Formula & Symmetry & Case & lab value & Method & Remark & Result \\
\hline
Nb5Pd4Si4 & I4/m & - & - & r²SCAN & - & stiffness matrix element C$_{16}$ -5.6 GPa \\
NbO$_{2}$ & I4$_{1}$/amd & - & NbO2 (α, I41/a): formation enthalpy -2.748 eV/atom (298 K) & r²SCAN & - & formation energy per atom -2.7 eV per atom \\
R-3m SrCN2(11-20) on I41/a CaWO4(112) & - & - & - & r2SCAN+rVV10 with HSE06 band edges & - & VBO (SrCN$_{2}$ relative to CaWO$_{4}$) 2.58 eV; CBO (SrCN$_{2}$ relative to CaWO$_{4}$) 1.40 eV \\
TaMo4Se10 & P1 & - & - & r2SCAN+rVV10 & - & stiffness matrix element C$_{45}$ -3.1 GPa; stiffness matrix element C$_{46}$ 1.9 GPa; stiffness matrix element C$_{56}$ -12.8 GPa \\
Ba$_{2}$MgB$_{6}$O$_{12}$ & R$\bar{3}$ & oxygen monovacancy, site 18f at 0.05 0.22 0.41 & - & HSE & - & transition level ε(2+/0) measured from the VBM 3.13 eV; transition level ε(2+/0) measured down from the CBM 4.06 eV; transition level ε(0/−) measured from the VBM 5.89 eV; transition level ε(0/−) measured down from the CBM 1.30 eV; transition level ε(−/2−) measured from the VBM 6.48 eV; transition level ε(−/2−) measured down from the CBM 0.71 eV \\
VPt$_{3}$Se$_{6}$Te$_{2}$ & P3m1 & - & - & sX-LDA & - & maximum local spin moment 2.175 μB \\
TaNb$_{2}$ & I4/mmm & - & - & r²SCAN & - & reflectance dip wavelength 580 nm; reflectance at the dip 47 % \\
α-PbNi(SeO$_{3}$)$_{2}$ & - & - & - & r2SCAN+U & - & Weiss temperature -23 K \\
InSnVCl6 & P312 & - & - & r2SCAN+U+rVV10 & - & magnetic moment at the V site 1.81 μB \\
fcc La (110) & Fm$\bar{3}$m & half a plane of La termination above La & - & r²SCAN & - & outward displacement of the outermost La atoms relative to the slab centre -0.42 Å \\
SrMgGa & C2/m & - & - & r²SCAN & - & shear modulus G 19.6 GPa; Young's modulus (Y) 48.7 GPa; Poisson ratio 0.24; mass density 3.60 g cm⁻³; inverse volume compressibility 29.2 GPa; A^U 2.1 \\
Sr$_{4}$Pd$_{3}$Pt & Pmm2 & - & - & r²SCAN & - & density of states at the Fermi level with spin-orbit coupling 0.23 per eV per atom \\
Ag$_{2}$PSe$_{3}$ & P2$_{1}$2$_{1}$2$_{1}$ & hydrogen interstitial & - & r2SCAN with HSE06 band edges & further charges may be stable & transition level ε(+/−) measured from the VBM 0.84 eV; transition level ε(+/−) measured down from the CBM 1.03 eV \\
LaCuSn & P6$_{3}$/mmc & - & - & r²SCAN & - & real relative permittivity (n² − k²) at 633 nm 1.4; absorptive part ε$_{2}$ of the complex permittivity for 633 nm light 13 \\
Pd$_{2}$Ni & I4/mmm & spins alternating (110) planes & - & GGA-PBEsol & - & magnetic moment 0.0 μ_B/atom \\
Y5SbP4 & R-3m & - & - & PBEsol + SOC & - & phonon energy at which the cumulative resistivity at 77 K reaches 50% of its total 13 meV \\
Cu$_{3}$SbSe$_{4}$ & P$\bar{4}$3m & - & - & r²SCAN & - & CIELAB lightness 60; CIE a* 5; b* (CIELAB color) -7; CIELAB chroma 8 \\
zinc blende Ge$_{0.5}$Si$_{0.5}$ & F$\bar{4}$3m & - & - & r2SCAN+rVV10 & - & a-axis lattice thermal conductivity at 300 K (r2SCAN, phonon BTE) 136.73 W m⁻¹ K⁻¹; r2SCAN lattice thermal conductivity κ$_{L}$ in the b direction at 300 K from the phonon Boltzmann equation 136.73 W m⁻¹ K⁻¹; phonon thermal conductivity along the c axis at 300 K from r2SCAN Boltzmann transport calculations 136.73 W m⁻¹ K⁻¹; phonon mean free path at which the normalized cumulative κ$_{L}$ reaches 0.5 (BTE with r2SCAN, T = 300 K) 845.5 nm; isotope-pure κ$_{ph}$ at T = 300 K, averaged over directions (BTE, r2SCAN) 203.96 W m⁻¹ K⁻¹; Γ$_{4ph}$/Γ$_{total}$ of heat-carrying phonons at 300 K (r2SCAN, BTE) 12.0 % \\
Zr$_{2}$TiC$_{3}$ & I4/mmm & - & - & MS0 & - & electronic density of states near the Fermi level (within about 0.2 eV) 0.117 states/eV per atom \\
glassy As$_{21}$In$_{17}$Ag$_{5}$Se$_{57}$ & - & - & - & r2SCAN+rVV10 & a learned potential made the glass & ρ 5.14 g cm⁻³ \\
TaPd$_{4}$Pt$_{4}$ & I4/mmm & - & - & r²SCAN & - & average volume of tantalum atoms by Bader partitioning 11.6 Å^3; average volume of palladium atoms by Bader partitioning 14.7 Å^3; average volume of platinum atoms by Bader partitioning 16.7 Å^3 \\
Li$_{8}$Mn$_{4}$O$_{11}$ & P1 & - & - & r2SCAN+U & - & average Li Bader charge 0.90 e; average Mn Bader charge 1.82 e; average O Bader charge -1.32 e \\
NaPb2IO6 & P21/c & (001) surface, ending in Pb over O & - & r²SCAN & - & E$_{surf}$ 0.6 J m⁻² \\
IrCu$_{3}$ & P4/nmm & - & - & r²SCAN & - & 400–700 nm absorption cross section per volume of a sphere in water in the small-particle limit 13 μm²/μm³; 700–1350 nm absorption cross section per volume of a sphere in water in the small-particle limit 2.9 μm²/μm³ \\